Computed values

Calculations on scandium gallium nitride (ScGaN2) [P3m1] with PET-OMAD-S (machine-learned potential) yield a Hill-averaged shear modulus G_H of 59.69 GPa, a polycrystalline Young's modulus (Hill) of 158.7 GPa, a c11 of 252.9 GPa, a c12 of 114.3 GPa, a c13 of 115.3 GPa and a c33 of 205.6 GPa. Calculations on wurtzite ZnSe [P6_3mc] with Stillinger-Weber (force field) yield a Hill-averaged shear modulus G_H of 27.08 GPa, a polycrystalline Young's modulus (Hill) of 71.02 GPa, a c11 of 100.5 GPa, a c12 of 45.30 GPa, a c13 of 42.39 GPa and a c33 of 103.2 GPa. Experimentally, ZnSe (F-43m) has a shear modulus of 29.1 GPa. Experimentally, ZnSe (cubic, F-43m) has a Young's modulus of 67.2 GPa.